DFT results

| Compound | Space group | Functional | Unit cell volume (Z = 1) [Å³] |
|---|---|---|---|
| Zr₂SnS₅Te | P1, triclinic | r2SCAN+D3(BJ) | 225.8 |